First-principles data

| crystal | space group | method | remark | result |
|---|---|---|---|---|
| Ca2SCl2 | #166 | rev-vdW-DF2 | - | elastic stiffness coefficient c13 10.82 GPa; elastic stiffness coefficient c33 25.92 GPa; elastic stiffness coefficient c44 7.49 GPa; polycrystalline Poisson's ratio ν (Hill average) 0.258 |
| intermetallic TiMnIrCu | #131 | r2SCAN | doubtful | elastic stiffness coefficient c13 162.2 GPa; elastic stiffness coefficient c33 275.5 GPa; elastic stiffness coefficient c44 114.3 GPa; largest local magnetic moment (spin contribution) 3.561 μ_B; polycrystalline Poisson's ratio ν (Hill average) 0.305; longitudinal sound velocity vl (polycrystalline) 5.058 km s⁻¹ |
| palladium silver nitride (PdAgN2) | #166 | PBEsol | - | elastic stiffness coefficient c13 138.9 GPa; elastic stiffness coefficient c33 411.0 GPa; elastic stiffness coefficient c44 28.18 GPa; unscreened plasma energy averaged over polarisation directions 3.894 eV; Drude plasma frequency for light polarized in the basal plane 3.961 eV; unscreened plasma frequency along c 3.756 eV |
| rubidium potassium copper arsenide (Rb2KCu3As2) | #166 | PBEsol | - | elastic stiffness coefficient c13 18.24 GPa; elastic stiffness coefficient c33 48.45 GPa; elastic stiffness coefficient c44 11.07 GPa; median optical transition energy 3.275 eV; polycrystalline Poisson's ratio ν (Hill average) 0.343; longitudinal sound velocity vl (polycrystalline) 2.892 km s⁻¹ |
| barium nickel germanide (Ba2NiGe) | #160 | PBEsol | - | elastic stiffness coefficient c13 2.92 GPa; elastic stiffness coefficient c33 22.23 GPa; elastic stiffness coefficient c44 1.42 GPa; unscreened plasma energy averaged over polarisation directions 2.259 eV; Drude plasma frequency for light polarized in the basal plane 2.514 eV; unscreened plasma frequency along c 1.636 eV |
| Co3Fe2Pt | P3m1 | PBEsol | - | elastic stiffness coefficient c13 153.5 GPa; elastic stiffness coefficient c33 389.7 GPa; elastic stiffness coefficient c44 44.74 GPa; largest local magnetic moment (spin contribution) 2.701 μ_B; polycrystalline Poisson's ratio ν (Hill average) 0.373; longitudinal sound velocity vl (polycrystalline) 5.220 km s⁻¹ |
| intermetallic Nb2Mn | #140 | HSE06 | - | elastic stiffness coefficient c13 71.48 GPa; elastic stiffness coefficient c33 241.9 GPa; elastic stiffness coefficient c44 55.66 GPa; largest local magnetic moment (spin contribution) 3.352 μ_B; polycrystalline Poisson's ratio ν (Hill average) 0.336; longitudinal sound velocity vl (polycrystalline) 4.891 km s⁻¹ |
| intermetallic PdAu2In | #123 | PBEsol | - | elastic stiffness coefficient c13 144.4 GPa; elastic stiffness coefficient c33 182.5 GPa; elastic stiffness coefficient c44 43.15 GPa; polycrystalline Poisson's ratio ν (Hill average) 0.407; longitudinal sound velocity vl (polycrystalline) 3.624 km s⁻¹; polycrystalline transverse sound velocity 1.435 km s⁻¹ |
| silver zinc aluminum sulfide (AgZn2AlS4) | #121 | PBEsol | - | elastic stiffness coefficient c13 66.00 GPa; elastic stiffness coefficient c33 99.55 GPa; elastic stiffness coefficient c44 38.24 GPa; polycrystalline Poisson's ratio ν (Hill average) 0.338; longitudinal sound velocity vl (polycrystalline) 5.288 km s⁻¹; polycrystalline transverse sound velocity 2.616 km s⁻¹ |
| MgSc3Mn2 | P4/mmm | r2SCAN | doubtful: it relaxed to a cell whose proportions differ from the given one's by over 8% | elastic stiffness coefficient c13 44.34 GPa; elastic stiffness coefficient c33 65.33 GPa; elastic stiffness coefficient c44 51.68 GPa; largest local magnetic moment (spin contribution) 3.994 μ_B; polycrystalline Poisson's ratio ν (Hill average) 0.250; longitudinal sound velocity vl (polycrystalline) 5.284 km s⁻¹ |
| uranium cobalt phosphide (UCoP2) | #139 | PBEsol | - | elastic stiffness coefficient c13 127.3 GPa; elastic stiffness coefficient c33 159.8 GPa; elastic stiffness coefficient c44 130.2 GPa; largest local magnetic moment (spin contribution) 0.778 μ_B; polycrystalline Poisson's ratio ν (Hill average) 0.277; longitudinal sound velocity vl (polycrystalline) 5.007 km s⁻¹ |
| intermetallic Rb2CaMgBi2 | #115 | optB88-vdW | - | elastic stiffness coefficient c13 12.41 GPa; elastic stiffness coefficient c33 31.89 GPa; elastic stiffness coefficient c44 8.13 GPa; polycrystalline Poisson's ratio ν (Hill average) 0.264; longitudinal sound velocity vl (polycrystalline) 2.738 km s⁻¹; polycrystalline transverse sound velocity 1.552 km s⁻¹ |